Computed values

According to PBE, PbSO4 (lead(II) sulfate) (I41/a, tetragonal) has a unit cell volume (Z = 4) of 332.9 Å³. At the PBEsol level, Hg2STe (P-4m2, tetragonal) shows a unit cell volume of 119.4 Å³ and a number of formula units Z of 1.